First-principles data

| Formula | Symmetry | System | Functional | Result |
|---|---|---|---|---|
| V2PuPaO8 | P1 | - | r2SCAN+U | occupation n_5f per Pu atom 4.7; Pu 5f-band center vs. VBM (occupied states) -2.63 eV; occupation n_3d per V atom 3.0; V 3d-band center vs. VBM (occupied states) -3.34 eV; occupation n_2p per O atom 4.8; O 2p-band center vs. VBM (occupied states) -4.22 eV |
| Be2Hg16GdLiSe20 | P1 | (1-20) slab | r2SCAN+rVV10 | surface energy σ 0.36 J/m² |
| InAuSb | P3m1 | - | r2SCAN+rVV10 | Fermi-level DOS including spin-orbit effects 0.50 per eV per atom |
| VCe2O2Se2 | C2/m | - | DFT (r2SCAN) | Vzz at the V nucleus -6.84 ×10²¹ V/m²; electric field gradient asymmetry η at the vanadium nucleus 0.08; modulus of the vanadium nuclear quadrupole coupling e²Qq/h 8.60 MHz; highest zero-field quadrupole resonance frequency of the V nuclei 1.84 MHz; Vzz at the O nucleus 1.71 ×10²¹ V/m²; electric field gradient asymmetry η at the oxygen nucleus 0.26 |